When AsTaO4 (Pnna) is calculated with SevenNet-0 (machine-learned potential), the unit cell volume (24 atoms) is 331.9 Å³ and the volume per atom is 13.83 Å³.
When Ba4HfV3O12 (Cmmm) is calculated with PBE+U, the conventional cell volume (Z = 2) is 535.2 Å³.
We ran PET-OMat-S (machine-learned potential) on YCl3 (Pm-3m) and found that its unit cell volume is 147.2 Å³ and its number of atoms in the cell is 4.
We ran r²SCAN on Cu2ZnSiSe2S2 (P1) and found that its unit cell volume (Z = 1) is 155.7 Å³.
We ran LDA on GaSb and found that its unit cell volume (8 atoms) is 225.2 Å³.
When CoPdZn2 (P4/mmm) is calculated with r²SCAN, the cell volume (Z = 1) is 50.66 Å³ and the volume per atom is 12.66 Å³.
When FeRu3Co2Ni2 (Fmm2) is calculated with PBEsol, the volume of the conventional unit cell is 369.7 Å³ and the number of formula units Z is 4.
When C14H16Cl2N2O6 (P-1) is calculated with r2SCAN+rVV10, the cell volume V (Z = 1) is 369.5 Å³.
When MoGeP (P4/nmm) is calculated with PBEsol, the volume of the conventional unit cell (6 atoms) is 88.85 Å³.
When Pt2In3 (P3m1) is calculated with r²SCAN, the cell volume is 302.9 Å³, the number of formula units Z is 3 and the volume per atom is 20.19 Å³.
We ran r²SCAN on RhAsSe (Pca21) and found that its volume of the conventional unit cell is 212.8 Å³ and its number of formula units Z is 4.
When SrSnO (C2/m) is calculated with r²SCAN, the unit cell volume is 3344 Å³ and the number of formula units Z is 48.
We ran HSE06 on HfPd6Al (Amm2) and found that its cell volume (Z = 6) is 729.4 Å³ and its volume per atom is 15.19 Å³.
We ran r2SCAN+U on AgNiF4 (P21/c) and found that its unit cell volume (Z = 2) is 150.6 Å³.
We ran MACE-MPA-0 (machine-learned potential) on FeGa2Te4 (P-42m) and found that its unit cell volume (Z = 1) is 218.7 Å³.
We ran r2SCANh on EuCdGeSe4 (Ama2) and found that its volume of the conventional unit cell is 775.3 Å³, its number of formula units Z is 4 and its volume per atom is 27.69 Å³.
When TaMoSe4 (Pmmn) is calculated with PBE+D3(BJ), the unit-cell volume is 245.0 Å³, the number of formula units Z is 2 and the volume per atom is 20.42 Å³.
We ran HSE06 on cadmoindite (CdIn2S4) and found that its unit cell volume is 1298 Å³ and its number of formula units Z is 8.
We ran rVV10 on TlSbSeTe (Pmm2) and found that its unit cell volume is 372.5 Å³ and its number of atoms in the cell is 12.
When B2 VRu is calculated with HSE06, the cell volume is 26.18 Å³ and the number of formula units Z is 1.
When TiMoNiRu5 (Pmm2) is calculated with LDA, the cell volume (Z = 1) is 105.0 Å³.
When Mn4CoNi3 (Fmm2) is calculated with HSE06 (remark: not the ground state; doubtful), the cell volume V (32 atoms) is 324.6 Å³.
When GeTaN3 (Cc) is calculated with r²SCAN, the unit-cell volume is 325.0 Å³ and the number of formula units Z is 4.
We ran vdW-DF2 on InSbO4 (F-43m) and found that its volume of the unit cell is 777.9 Å³ and its number of formula units Z is 4.